| Formula | Symmetry | System | Functional | Remark | Result |
|---|---|---|---|---|---|
| ScAl$_{3}$N$_{4}$(010) [Cm] [wurtzite (11-20)]/BiO$_{2}$(100) [C2/c] interface | - | - | r2SCAN+rVV10 with HSE06 band edges | - | VBO (ScAl$_{3}$N$_{4}$ relative to BiO$_{2}$) 0.40 eV; CBO (ScAl$_{3}$N$_{4}$ relative to BiO$_{2}$) 3.13 eV |
| SnNI | P4/nmm | on the lattice of CeNI | rVV10 | without LO-TO splitting | highest-frequency Γ mode without LO–TO splitting 546 1/cm |
| orthorhombic CrMoNiRh | Pmmm | - | r2SCAN meta-GGA | - | electric field gradient V$_{zz}$ at Rh 1.31 ×10²¹ V/m²; asymmetry parameter of the electric field gradient at Rh 0.16 |
| Sc2SnTe | I41/amd | - | r2SCAN+rVV10 | - | N(E$_{F}$) with SOC 0.18 per eV per atom |
| hexagonal Pt$_{3}$U(10$\bar{1}$3) surface | - | - | DFT (PBEsol) | - | workfunction 4.10 eV |
| orthorhombic H$_{5}$Na$_{3}$Ni | Cmcm | - | r2SCAN meta-GGA | without LO-TO splitting | highest-frequency Γ mode without LO–TO splitting 1901 1/cm |
| dehydroxylated pyrophyllite (Al$_{2}$O$_{11}$Si$_{4}$) | - | conduction electrons | r2SCAN + spin-orbit coupling | - | maximum S²σ/τ at 300 K 3.0 ×10¹⁰ W/(m K² s); maximum S²σ/τ at 600 K 8.3 ×10¹⁰ W/(m K² s); maximum S²σ/τ at 900 K 15 ×10¹⁰ W/(m K² s) |
| orthorhombic F$_{6}$PdRbRh | Imma | - | r2SCAN meta-GGA | - | E$_{hull}$ 12 meV/atom; E$_{coh}$ per atom 3.71 eV per atom; crystal density 4.61 g/cm³ |
| monoclinic Co$_{2}$Fe$_{4}$Ti$_{7}$ | C2/m | P = 12 GPa | PET-OMat-S (machine-learned potential) | - | volume per atom 12.7 Å3/atom |
| trigonal GaLaMg$_{2}$MnP$_{4}$ | P3m1 | - | r2SCAN+rVV10 | - | largest local moment 3.85 Bohr magnetons; magnetization 0.00 T; absolute value of the spin polarization at E$_{F}$ 17 %; energy of the lowest non-ferromagnetic order relative to the ferromagnetic state -373 meV per magnetic atom |
| trigonal AgBiF$_{6}$Zn | P$\bar{3}$1c | - | r2SCAN shifted to the HSE06 gap + spin-orbit coupling | - | refractive index for 589 nm light polarised normal to the c axis 1.73; refractive index along the c axis at 589 nm 1.66 |
| Fd-3m C(111) on F-43m AlSb(111)A, fit 3 | - | - | r2SCAN+rVV10 | - | shortest distance across the interface 2.05 Å |